First-principles data

At the PBEsol level, Ta3NbNi8 (P3m1) shows a volume of the conventional unit cell of 149.5 Å³ and a number of formula units Z of 1.
According to PBE, TmNiSi (Pnma) has a cell volume (12 atoms) of 198.5 Å³ and a volume per atom of 16.54 Å³.
According to rev-vdW-DF2, TaSn3S5Te3 (P3m1) has a cell volume V (Z = 1) of 297.2 Å³.
According to r²SCAN, Hf4Zr4Mo3WIr4 (P-43m) has a unit-cell volume of 283.1 Å³, a number of formula units Z of 1 and a volume per atom of 17.69 Å³.
At the optB88-vdW level, C2H6Zn (P21/c) shows a cell volume (Z = 2) of 178.2 Å³.
At the PET-MAD-S 1.6 (machine-learned potential) level, ScAlN2 (P3m1) shows a cell volume of 117.0 Å³ and a number of formula units Z of 3.
According to HSE06, K2MnF4 (I4/mmm) has a cell volume V (Z = 2) of 233.9 Å³ and a volume per atom of 16.71 Å³.
According to r²SCAN+rVV10, KTlBeBr4 (P21/m) has a cell volume V (Z = 2) of 414.0 Å³.